First-principles data

formula  space group  method  remark  result
zinc-blende HgSe  F-43m  r2SCAN + spin-orbit coupling  The undoped crystal's own electrons and holes change the coefficient by 10 μV/K or more up to 10¹⁹ per cm³ at 300 K, up to 10²⁰ at 600 K and up to 10²⁰ at 900 K, and the second set's often at heavier doping and lower temperature too. Those values, of which some even have their sign reversed, hang on the overlap, and on giving electrons and holes the same relaxation time. r2SCAN can close a real gap. HSE06 gives these bands no gap  undoped Seebeck coefficient (300 K) -51 μV/K; undoped Seebeck coefficient (600 K) -44 μV/K; undoped Seebeck coefficient (900 K) -34 μV/K
PbSe3  P2_1/m  r2SCAN + spin-orbit coupling  The undoped crystal's own electrons and holes change the coefficient by 10 μV/K or more up to 10¹⁸ per cm³ at 300 K, up to 10¹⁹ at 600 K and up to 10²⁰ at 900 K, and the second set's often at heavier doping and lower temperature too. Those values hang on the gap, and on giving electrons and holes the same relaxation time. r2SCAN usually makes a gap too narrow. HSE06 gives these bands a gap of 0.39 eV  undoped Seebeck coefficient (third, 300 K) -88 μV/K; undoped Seebeck coefficient (third, 600 K) -84 μV/K; undoped Seebeck coefficient (third, 900 K) -89 μV/K
GeNbRh  Pnma  r2SCAN + spin-orbit coupling  The undoped crystal's own electrons and holes change the coefficient by 10 μV/K or more up to 10²¹ per cm³ at 300 K, up to 10²¹ at 600 K and up to 10²¹ at 900 K, and the second set's often at heavier doping and lower temperature too. Those values hang on the overlap, and on giving electrons and holes the same relaxation time. HSE06 gives these bands no gap  undoped Seebeck coefficient (c, 300 K) 18 μV/K; undoped Seebeck coefficient (c, 600 K) 14 μV/K; undoped Seebeck coefficient (c, 900 K) 9 μV/K
bismuth iodide (BiI3)  P-31m  HSE06 + spin-orbit coupling  -  undoped Seebeck coefficient (900 K) -566 μV/K
3R-molybdenum diselenide  R3m  HSE06 + spin-orbit coupling  -  undoped Seebeck coefficient (a, 900 K) -64 μV/K; undoped Seebeck coefficient (c, 900 K) -237 μV/K
Ag2CdS4Sn  I-42m  r2SCAN + spin-orbit coupling  The undoped crystal's own electrons and holes change the coefficient by 10 μV/K or more up to 10¹⁸ per cm³ at 600 K and up to 10¹⁹ at 900 K, and the second set's often at heavier doping and lower temperature too. Those values, of which some even have their sign reversed, hang on the gap, and on giving electrons and holes the same relaxation time. r2SCAN usually makes a gap too narrow. HSE06 gives these bands a gap of 1.31 eV  undoped Seebeck coefficient (a, 600 K) -385 μV/K; undoped Seebeck coefficient (a, 900 K) -250 μV/K; undoped Seebeck coefficient (c, 600 K) -377 μV/K; undoped Seebeck coefficient (c, 900 K) -262 μV/K
antimony tritelluride (Sb2Te3)  C2/m  r2SCAN + spin-orbit coupling  The undoped crystal's own electrons and holes change the coefficient by 10 μV/K or more up to 10¹⁹ per cm³ at 600 K and up to 10²⁰ at 900 K, and the second set's often at heavier doping and lower temperature too. Those values, of which some even have their sign reversed, hang on the gap, and on giving electrons and holes the same relaxation time. r2SCAN usually makes a gap too narrow. HSE06 gives these bands a gap of 0.38 eV  undoped Seebeck coefficient (best conducting, 300 K) 36 μV/K; undoped Seebeck coefficient (best conducting, 600 K) -13 μV/K; undoped Seebeck coefficient (best conducting, 900 K) -28 μV/K; undoped Seebeck coefficient (second, 300 K) 102 μV/K; undoped Seebeck coefficient (second, 600 K) -30 μV/K; undoped Seebeck coefficient (second, 900 K) -90 μV/K
Au3P7Sn  P2_1/m  r2SCAN + spin-orbit coupling  The undoped crystal's own electrons and holes change the coefficient by 10 μV/K or more up to 10¹⁹ per cm³ at 300 K, up to 10²⁰ at 600 K and up to 10²⁰ at 900 K, and the second set's often at heavier doping and lower temperature too. Those values, of which some even have their sign reversed, hang on the gap, and on giving electrons and holes the same relaxation time. r2SCAN usually makes a gap too narrow. HSE06 gives these bands a gap of 0.47 eV  undoped Seebeck coefficient (300 K) -53 μV/K; undoped Seebeck coefficient (600 K) -29 μV/K; undoped Seebeck coefficient (900 K) -21 μV/K
GaIY  P-3m1  r2SCAN + spin-orbit coupling  The undoped crystal's own electrons and holes change the coefficient by 10 μV/K or more up to 10²¹ per cm³ at 300 K, up to 10²¹ at 600 K and up to 10²¹ at 900 K, and the second set's often at heavier doping and lower temperature too. Those values, of which some even have their sign reversed, hang on the overlap, and on giving electrons and holes the same relaxation time. r2SCAN can close a real gap. HSE06 gives these bands no gap  undoped Seebeck coefficient (300 K) -45 μV/K; undoped Seebeck coefficient (600 K) -66 μV/K; undoped Seebeck coefficient (900 K) -75 μV/K
Sr3Al2Si2  Immm  HSE06 + spin-orbit coupling  -  undoped Seebeck coefficient (300 K) -2 μV/K; undoped Seebeck coefficient (600 K) -4 μV/K; undoped Seebeck coefficient (900 K) -7 μV/K
SrAuScSe3  P21/m  r2SCAN + spin-orbit coupling  The undoped crystal's own electrons and holes change the coefficient by 10 μV/K or more up to 10¹⁹ per cm³ at 300 K, up to 10²⁰ at 600 K and up to 10²⁰ at 900 K, and the second set's often at heavier doping and lower temperature too. Those values, of which some even have their sign reversed, hang on the gap, and on giving electrons and holes the same relaxation time. r2SCAN usually makes a gap too narrow. HSE06 gives these bands a gap of 0.50 eV  undoped Seebeck coefficient (best conducting, 300 K) 39 μV/K; undoped Seebeck coefficient (best conducting, 600 K) 58 μV/K; undoped Seebeck coefficient (best conducting, 900 K) 58 μV/K; undoped Seebeck coefficient (second, 300 K) -155 μV/K; undoped Seebeck coefficient (second, 600 K) -157 μV/K; undoped Seebeck coefficient (second, 900 K) -155 μV/K
Ca2N3Nb  C2/c  r2SCAN + spin-orbit coupling  -  undoped Seebeck coefficient (best conducting, 900 K) 14 μV/K; undoped Seebeck coefficient (second, 900 K) -201 μV/K; undoped Seebeck coefficient (third, 900 K) -294 μV/K
barium monosilicide (BaSi)  Cmcm  HSE06 + spin-orbit coupling  -  undoped Seebeck coefficient (300 K) -3 μV/K; undoped Seebeck coefficient (600 K) -2 μV/K; undoped Seebeck coefficient (900 K) -4 μV/K
CaSn2SrTe4  P2/m  HSE06 + spin-orbit coupling  -  undoped Seebeck coefficient (900 K) -80 μV/K
B2CaIr2  Fddd  r2SCAN + spin-orbit coupling  The undoped crystal's own electrons and holes change the coefficient by 10 μV/K or more up to 10²¹ per cm³ at 300 K, up to 10²¹ at 600 K and up to 10²¹ at 900 K, and the second set's often at heavier doping and lower temperature too. Those values hang on the overlap, and on giving electrons and holes the same relaxation time. r2SCAN can close a real gap. HSE06 gives these bands no gap  undoped Seebeck coefficient (a, 300 K) -10 μV/K; undoped Seebeck coefficient (a, 600 K) -19 μV/K; undoped Seebeck coefficient (a, 900 K) -30 μV/K; undoped Seebeck coefficient (b, 300 K) 11 μV/K; undoped Seebeck coefficient (b, 600 K) 24 μV/K; undoped Seebeck coefficient (b, 900 K) 34 μV/K
AgF  P63/mmc  r2SCAN + spin-orbit coupling  The undoped crystal's own electrons and holes change the coefficient by 10 μV/K or more up to 10¹⁹ per cm³ at 300 K, up to 10²⁰ at 600 K and up to 10²¹ at 900 K, and the second set's often at heavier doping and lower temperature too. Those values, of which some even have their sign reversed, hang on the gap, and on giving electrons and holes the same relaxation time. r2SCAN usually makes a gap too narrow. HSE06 gives these bands a gap of 1.43 eV  undoped Seebeck coefficient (a, 300 K) -238 μV/K; undoped Seebeck coefficient (a, 600 K) -150 μV/K; undoped Seebeck coefficient (a, 900 K) -125 μV/K; undoped Seebeck coefficient (c, 300 K) -33 μV/K; undoped Seebeck coefficient (c, 600 K) -21 μV/K; undoped Seebeck coefficient (c, 900 K) -27 μV/K